Calculated properties

crystal & space group & method & result \\
\hline
MgPt2Si2 & Cmcm & GGA-PBEsol & unit cell volume (20 atoms) 326.1 Å³ \\
UV$_2$O$_6$ & P$\bar{3}$1m & r²SCAN & unit cell volume 103.2 Å³; number of atoms in the cell 9 \\